formula  space group  system  method  remark  result
rhombohedral PuCa4H10  R-3m  -  r²SCAN  -  ε_2^inter(3 eV) 0.82; ε_2^inter(5 eV) 4.7
orthorhombic AlNi2Y  Pmma  -  r²SCAN  -  real part of the dielectric function at 633 nm -7.1; absorptive part ε_2 of the complex permittivity for 633 nm light 17
orthorhombic MnBa2S3F2  Pnma  -  r²SCAN  -  B/G 3.57; P-wave velocity V_P 3.75 km s⁻¹; shear wave velocity 1.69 km s⁻¹; mean sound velocity v_m 1.91 km s⁻¹; Debye characteristic temperature 201 K; amorphous limit of the lattice thermal conductivity 0.49 W/(m·K)
triclinic C10H14Cd2Cl4CuN4O8  P-1  -  r²SCAN+rVV10  -  theoretical min. direct gap 1.59 eV
monoclinic SrNaBO3  P21/c  -  r²SCAN  -  Na RMS displacement per axis at 298 K 0.099 Å; Sr RMS displacement per axis at 298 K 0.087 Å; B RMS displacement per axis at 298 K 0.079 Å; O RMS displacement per axis at 298 K 0.102 Å
orthorhombic WOF3  P212121  T/K = 600  r²SCAN+U  -  third-order force as a percentage of the second-order force for classical thermal displacements 25; percent of heat-carrying phonon scattering due to four-phonon processes 26; percentage contribution of tunneling to thermal conductivity 28
beta-MoMgO4  -  N replacing O (N(O)), 4i, frac. coords. 0.14 0 0.04, growth conditions minimizing the defect's E_form  r²SCAN with HSE06 band edges  -  E_f(q = +1, E_F = E_VBM) 3.01 eV; E_f(q = 0, E_F = E_VBM) 3.92 eV; E_f(q = -1, E_F = E_VBM) 5.90 eV
rhombohedral Al8CaBa3  R3m  -  r²SCAN  -  EFG V_zz (Ca) -0.03 ×10²¹ V/m²
tetragonal ZnLaSi2  I41/amd  -  r²SCAN  -  Zn NQCC (absolute value) 8.80 MHz; max. NQR freq. (Zn) 2.35 MHz
hexagonal AgPdMg  P63/mmc  -  r²SCAN  -  volume per atom 16 Å³/atom
LiPmGeO4  Pbcn  -  HSE  4f levels left out  theoretical min. direct gap 6.12 eV
monoclinic UGaBaO5  C2/c  -  r²SCAN+U  -  magnetic moment 0.0 μB per atom
monoclinic AgTbBaS3  C2/m  -  r²SCAN+rVV10  -  highest lattice vibrational frequency 304 cm-1; highest LO phonon frequency at Γ 304 cm-1; mean vibrational frequency 152 cm-1; equivalent Debye temperature for the first phonon frequency moment 292 K; largest phonon DOS gap 12 cm-1; zero-point energy (ZPE) 28.4 meV per atom
cubic Cu3AsS4  P-43m  Ir replacing Cu (Ir(Cu)), 1-in-12 replacement  r²SCAN  -  avg. dopant–NN distance (4 neighbors) 2.237 Å; ΔV_atom/V_atom 1.201 %
orthorhombic VNbAs  Pnma  -  r²SCAN  -  4d-projected local density of states at the Fermi level per eV per niobium atom 0.75; 3d-projected local density of states at the Fermi level per eV per vanadium atom 1.00; 4s-projected local density of states at the Fermi level per eV per arsenic atom 0.012; 4p-projected local density of states at the Fermi level per eV per arsenic atom 0.076
K2SeBr2F4  I4/mmm  -  r²SCAN  -  hole effective mass in the ab plane 19 m0; hole mass parallel to the c-axis 0.23 m0